First-principles data

PtGaGe (space group F-43m) was studied in HISS, where its unit cell volume (Z = 4) equals 209.1 Å³.

LiBaScF6 (space group F-43m) was studied in r²SCAN, where its unit cell volume (36 atoms) equals 525.6 Å³ and its volume per atom equals 14.60 Å³.

Within rVV10, V2CdCl6 (space group C2/m) (remark: not the ground state) is found to have a unit cell volume of 413.3 Å³, a number of formula units Z of 2 and a volume per atom of 22.96 Å³.

Within r2SCAN+D3(BJ), HfTi2S6 (space group C2/m) is found to have a unit cell volume (Z = 2) of 362.6 Å³.

Within LDA+SOC, MgSnP2 (space group R3m) is found to have a unit cell volume (hexagonal axes) of 293.3 Å³ and a number of formula units Z of 3.

HfTa4 (space group C2/m) was studied in MACE-MPA-0 (machine-learned potential), where its unit cell volume (Z = 2) equals 190.5 Å³.

Within GGA-PBEsol, thenardite-type cadmium orthosilicate is found to have a unit cell volume of 697.5 Å³ and a number of atoms in the cell of 56.

LaPdTe (space group P-6m2) was studied in SG4, where its unit cell volume equals 72.91 Å³ and its number of atoms in the cell equals 3.

Within r2SCAN+SOC, ZrCu3 (space group P63/mmc) is found to have a unit cell volume of 115.7 Å³, a number of formula units Z of 2 and a volume per atom of 14.47 Å³.

Within r²SCAN, HfZr2TiO8 (space group I-42m) is found to have a unit cell volume of 264.3 Å³ and a number of formula units Z of 2.

Np3Ir2Ga9 (space group C2/m) was studied in r²SCAN, where its unit cell volume (28 atoms) equals 528.6 Å³ and its volume per atom equals 18.88 Å³.

Within PET-OMat-S (machine-learned potential), CuFe8Pt (space group Cmmm) is found to have a unit cell volume (20 atoms) of 243.1 Å³.

Ba2In2Se5 (space group Pbca) was studied in optB86b-vdW, where its unit cell volume (Z = 8) equals 2206 Å³ and its volume per atom equals 30.64 Å³.

Within EAM (force field), Fe3Ni2 (space group I4/mmm) is found to have a unit cell volume of 114.2 Å³ and a number of formula units Z of 2.

Within PET-OMAD-S (machine-learned potential), Nb5Sn (space group Cmmm) is found to have a unit cell volume of 216.3 Å³, a number of atoms in the cell of 12 and a volume per atom of 18.03 Å³.

Within r2SCAN+rVV10, Rb3TaTe4 (space group I-43m) is found to have a unit cell volume of 665.9 Å³ and a number of atoms in the cell of 16.

TaWCo6 (space group Fm-3m) was studied in GGA-PBEsol, where its unit cell volume equals 362.3 Å³ and its number of atoms in the cell equals 32.

Within GGA-PBE, LaSn2Ge2 (space group P-3m1) is found to have a unit cell volume of 138.8 Å³ and a number of formula units Z of 1.

Ba5Sr2O5(O2)2 (space group P-1) was studied in r²SCAN, where its unit cell volume (Z = 1) equals 299.8 Å³.

Mn5SbAs4 (space group Immm) was studied in GGA-PBEsol, where its unit cell volume equals 338.3 Å³ and its number of formula units Z equals 2.

Within r2SCAN+rVV10, AlZr3S6 (space group P321) is found to have a unit cell volume of 418.6 Å³ and a number of atoms in the cell of 20.

Al4Se3S (space group P3m1) was studied in PBE+D3, where its unit cell volume equals 196.8 Å³ and its number of formula units Z equals 1.

Within r²SCAN, TaAlF5 (space group Immm) (remark: doubtful: a missing or small moment may come from starting with too little spin, or none) is found to have a unit cell volume of 177.5 Å³ and a number of atoms in the cell of 14.

Within r²SCAN, Ba2HgO2Cl2 (space group Cmce) is found to have a unit cell volume (28 atoms) of 670.0 Å³ and a volume per atom of 23.93 Å³.

L12 NbIr3 was studied in DFT-LDA, where its unit cell volume (Z = 1) equals 57.71 Å³.

Rb24SrCd7I40 (space group I-4m2) was studied in HSEsol, where its unit cell volume (144 atoms) equals 6330 Å³ and its volume per atom equals 43.96 Å³.

Within r2SCAN+rVV10, Mg2Ga2PN5 (space group P2_1) is found to have a unit cell volume (20 atoms) of 220.6 Å³ and a volume per atom of 11.03 Å³.

Within r²SCAN, Ba2Ge (space group Fm-3m) is found to have a unit cell volume of 514.4 Å³ and a number of atoms in the cell of 12.

SrPuGeO5 (space group C2/c) was studied in r²SCAN, where its unit cell volume (32 atoms) equals 491.2 Å³.

Within HSE, cubic germanium telluride (space group Fm-3m) is found to have a unit cell volume (8 atoms) of 211.1 Å³.

Co2NI (space group P3m1) was studied in PET-OMat-S (machine-learned potential), where its unit cell volume equals 60.93 Å³, its number of formula units Z equals 1 and its volume per atom equals 15.23 Å³.

Mg(NO3)2 (space group Pa-3) was studied in PBE0, where its unit cell volume (36 atoms) equals 438.8 Å³.